Calculated properties

Crystal  Space group  Theory  Remark  Result
Ni2CuSn  P3m1  PET-OMat-S (machine-learned potential)  -  unit cell volume (12 atoms) 160.4 Å³
monoclinic AlGa6InN8  Cm, No. 8  GFN1-xTB (tight binding)  -  unit cell volume 427.6 Å³; number of atoms in the cell 32
hexagonal CrS  P63/mmc, No. 194  PET-OMat-S (machine-learned potential)  not the ground state  unit cell volume (4 atoms) 59.46 Å³
Li3V2Mo4O11  C2/m  r2SCAN+U+rVV10  -  unit cell volume (Z = 2) 429.6 Å³